Calculated properties

| Crystal | Symmetry | Theory | Result |
|---|---|---|---|
| Mg2Rh5Si3 | Cmc21 | r2SCAN | volume of the unit cell 569.2 Å³; number of formula units Z 4 |
| zinc-blende ZnO | - | rSCAN | unit cell volume (8 atoms) 94.02 Å³ |
| Li2Mg2NiPtSn2 | P-4m2 | r2SCAN | volume of the conventional unit cell (8 atoms) 128.2 Å³ |
| Li3PdHF2 | R-3m | r2SCAN | unit cell volume (hexagonal axes, Z = 6) 386.4 Å³ |
| gallium antimonide-I | - | r2SCAN | unit cell volume (Z = 4) 230.6 Å³ |
| Hg6S5Se | C222 | PBEsol | volume of the conventional unit cell 621.8 Å³; number of atoms in the cell 24; volume per atom 25.91 Å³ |
| VCr3Ni3 | Cm | r2SCAN | unit-cell volume (Z = 20) 1655 Å³; volume per atom 11.82 Å³ |
| Ca-Ir-Zn compound Ca2IrZn6 | P-3m1 | r2SCAN+SOC | unit cell volume 159.4 Å³; number of atoms in the cell 9 |
| BeZnSiGeAs4 | P1 | SevenNet-0+D3(BJ) (machine-learned potential) | unit cell volume (24 atoms) 488.1 Å³ |
| Si3As4 | I-43d | PET-OMat-S (machine-learned potential) | unit cell volume 607.3 Å³; number of formula units Z 4; volume per atom 21.69 Å³ |
| barium calcium niobium oxide BaCaNb2O6 | P4/mmm | MACE-MPA-0 (machine-learned potential) | unit cell volume 137.1 Å³; number of formula units Z 1 |
| Pt-Ag compound PtAg5 | P4/mmm | PBEsol | cell volume 97.66 Å³; number of atoms in the cell 6; volume per atom 16.28 Å³ |
| Pt2Se2ClF3 | P1 | r2SCAN+rVV10 | conventional cell volume (8 atoms) 146.8 Å³ |
| Ruddlesden–Popper La4Co3O10 | I4/mmm | PBE | cell volume V (Z = 2) 410.7 Å³ |
| MgScIrCu | F-43m | LDA | cell volume V (Z = 4) 241.0 Å³ |
| calcium silver germanide CaAgGe | P-62m | PET-OMAD-S (machine-learned potential) | volume of the unit cell (Z = 3) 186.2 Å³ |
| MnSbO | P4/nmm | r2SCAN+rVV10 | volume of the conventional unit cell (Z = 2) 116.3 Å³ |
| Rb2PoO3 | P-3 | r2SCAN | unit-cell volume (Z = 2) 275.3 Å³ |
| cuprostibite (dicopper antimonide) | - | PBE | conventional cell volume (Z = 2) 99.90 Å³ |
| In4AlN4As | R3m | MACE-MPA-0 (machine-learned potential) | cell volume V (hexagonal axes, Z = 3) 505.9 Å³ |
| SiGe7 | I-42m | BEEF-vdW | unit cell volume 379.2 Å³; number of formula units Z 2 |
| Ba2UMnS2O4 | I4/mmm | r2SCAN | unit cell volume 385.1 Å³; number of atoms in the cell 20 |
| Co-Au compound CoAu7 | I4/mmm | HSE06 | cell volume V (Z = 2) 273.8 Å³ |
| V-Ag compound VAg4 | C2/m | r2SCAN | cell volume (10 atoms) 170.2 Å³ |